Simulation summary

| crystal | space group | case | method | remark | result |
|---|---|---|---|---|---|
| InGeCrF6 | P3 | +1.5% uniaxial strain along [11-20] | TPSSh | - | net magnetization 0.33 Bohr magnetons per atom |
| Sc6SbO12 | R-3, no. 148 | - | r²SCAN | - | average on-site harmonic force constant for scandium 173 N/m; average on-site harmonic force constant for antimony 524 N/m; average on-site harmonic force constant for oxygen 190 N/m |
| CaYPt2 | P4/mmm, no. 123 | - | r²SCAN | - | real part of the dielectric function at 633 nm -11; Im(ε) at 633 nm 14 |
| BiTaO4 | Pnna | - | r²SCAN | - | ΔE_f -2.43 eV atom⁻¹ |
| NiPtCm2O6 | P21/c | - | r2SCAN+U | - | energy above the convex hull 0.0 meV/atom; density 11.6 g/cc; total magnetization 2 μB per formula unit; heat of formation with spin-orbit effects included -2.332 eV atom⁻¹ |
| SrCaO2 | P4/mmm, no. 123 | same cell size and shape as CaCdO2 | GGA-PBEsol | - | lowest zone-center optical phonon frequency (negative if imaginary) 135.9 cm-1 |
| LaPd2GaGe | P4/nmm, no. 129 | - | r²SCAN | - | K_0 113 GPa |
| Na6Hg3F14 | P3, no. 143 | - | r²SCAN | - | closest Hg–F contact distance 2.07 Å; closest Na–F contact distance 2.16 Å |
| Cd3ZnSe4 | P-43m, no. 215 | Cd interstitial | HSE06 | further charges may be stable | (2+/+) level relative to the valence band maximum 1.63 eV; (2+/+) level's depth below the conduction band minimum 0.07 eV; (+/0) level relative to the valence band maximum 1.68 eV; (+/0) level's depth below the conduction band minimum 0.02 eV |
| CrRh2 | P63/mmc | - | r2SCAN + SOC | - | magnetocrystalline anisotropy constant 1.21 MJ/m³; MCA energy 0.30 meV per magnetic atom |
| sulvanite-type Cu3TaTe4 | - | Ti atom occupying a Ta lattice site | r2SCAN+rVV10 with HSE06 band edges | - | (0/-) level relative to the valence band maximum 0.10 eV; (0/-) level's depth below the conduction band minimum 1.62 eV |
| CaAg3Ga2 | Cmmm | -2% biaxial strain in the (001) plane | r²SCAN | doubtful | strain energy 7.103 meV/atom |